First-principles data

formula & symmetry & functional & result \\
\hline
LuZr₃N₄ & Pm3̄m, no. 221 & r²SCAN & cell volume V 98.48 Å³; number of atoms in the cell 8 \\
CeTh2O6 & P-3m1 & r²SCAN & cell volume V (9 atoms) 128.2 Å³ \\
K₄FeTe₃ & P1, no. 1 & HSE06 & cell volume V 1241 Å³; number of atoms in the cell 32; volume per atom 38.78 Å³ \\
PdAuSb₂ & P3̄m1, no. 164 & HSE06 & cell volume V (Z = 1) 88.32 Å³ \\
Mn2InCr3Se8 & R-3m & HSE06 & cell volume V (hexagonal axes, Z = 3) 955.5 Å³ \\
Ca₄MgCdP₂As₂ & Cm, no. 8 & PBEsol & cell volume V 478.9 Å³; number of atoms in the cell 20 \\
Sc5GaN6 & P4/mmm & PBEsol & cell volume V (Z = 1) 131.4 Å³; volume per atom 10.95 Å³ \\
Li & Im-3m & r2SCAN0 & cell volume V 42.42 Å³; number of atoms in the cell 2 \\
Lu₂ZnSe₄ & Fd3̄m, no. 227 & r²SCAN & cell volume V 1436 Å³; number of formula units Z 8; volume per atom 25.65 Å³ \\
Al₂Se₂S & Imm2, no. 44 & r2SCAN+rVV10 & cell volume V 238.0 Å³; number of formula units Z 2; volume per atom 23.80 Å³ \\
Tl2SeS & Ima2 & PET-OMat-S (machine-learned potential) & cell volume V 466.1 Å³; number of formula units Z 4 \\
Na₂CrF₆ & P3̄, no. 147 & PBE+U & cell volume V (Z = 3) 374.2 Å³ \\
La₃Ag₄Au₂ & C2/m, no. 12 & r²SCAN & cell volume V 441.0 Å³; number of atoms in the cell 18 \\
sodium cyanamide & C2/m, no. 12 & r²SCAN & cell volume V 127.8 Å³; number of atoms in the cell 10 \\
Na₁₂Sr₂Ca(CN₂)₉ & P3̄m1, no. 164 & r²SCAN & cell volume V 566.6 Å³; number of atoms in the cell 42; volume per atom 13.49 Å³ \\
C₁₃H₉CuN₃O₃S₂ & P1̄, no. 2 & r2SCAN+rVV10 & cell volume V 666.5 Å³; number of atoms in the cell 62 \\
InGaSe₂ & I222, no. 23 & PBE & cell volume V 425.0 Å³; number of formula units Z 4; volume per atom 26.56 Å³ \\
Zr₂TaSe₄Te₂ & C2/m, no. 12 & HSE06 & cell volume V (Z = 2) 519.0 Å³ \\
TcO2F3 & P-1 & r2SCAN+rVV10 & cell volume V 668.2 Å³; number of formula units Z 8 \\
TaTeS & P21/m & vdW-DF3-opt2 & cell volume V 136.7 Å³; number of atoms in the cell 6 \\
HfZrTiSi₄SbSe & Amm2, no. 38 & r²SCAN & cell volume V (36 atoms) 630.4 Å³ \\
NbPt5Si2 & P4/mcc & r2SCAN+rVV10 & cell volume V 238.1 Å³; number of formula units Z 2 \\
beta-Si3N4 & P63/m & r2SCAN+rVV10 & cell volume V 145.1 Å³; number of formula units Z 2 \\
Ti₂CN & Pmmn, no. 59 & PET-MAD-S 1.6 (machine-learned potential) & cell volume V (Z = 2) 78.99 Å³ \\